Simulation summary

formula; symmetry; case; functional; result
orthorhombic CdBe2Se3; Fdd2; p-type transport; r2SCAN with spin–orbit coupling; "peak relaxation-time-normalized power factor at 300 K 6.6 ×10¹⁰ W/(m K² s); peak relaxation-time-normalized power factor at 600 K 17 ×10¹⁰ W/(m K² s); peak relaxation-time-normalized power factor at 900 K 26 ×10¹⁰ W/(m K² s)"
anti-K2NiF4-type Ca4Sb2O; -; conduction electrons; HSE06 with spin–orbit coupling; "(S²σ/τ)_max at T = 600 K subject to abs(S) ≥ 100 μV/K 7.0 ×10¹⁰ W/(m K² s); (S²σ/τ)_max at T = 900 K subject to abs(S) ≥ 100 μV/K 15 ×10¹⁰ W/(m K² s)"
Cu2B2Se3S; C2; holes; r2SCAN with spin–orbit coupling; "peak relaxation-time-normalized power factor at 300 K 11 ×10¹⁰ W/(m K² s); peak relaxation-time-normalized power factor at 600 K 31 ×10¹⁰ W/(m K² s); peak relaxation-time-normalized power factor at 900 K 47 ×10¹⁰ W/(m K² s)"
tetragonal CaAg2SiTe4; I-42m; p-type transport; HSE06 with spin–orbit coupling; "peak relaxation-time-normalized power factor at 300 K 9.4 ×10¹⁰ W/(m K² s); peak relaxation-time-normalized power factor at 600 K 27 ×10¹⁰ W/(m K² s); peak relaxation-time-normalized power factor at 900 K 39 ×10¹⁰ W/(m K² s)"